Calculated properties

Within DFT-r2SCAN, Au2ScCa2 in P4/mbm, no. 127 is found to have a mean Bader basin volume (Ca) of 14.6 Å³, a mean Bader basin volume (Sc) of 21.7 Å³ and a mean Bader basin volume (Au) of 36.7 Å³.

Within r2SCAN+rVV10, AuTe2S in P-1, no. 2 is found to have a mean Bader basin volume (Au) of 23.2 Å³, a mean Bader basin volume (Te) of 27.9 Å³ and a mean Bader basin volume (S) of 27.8 Å³.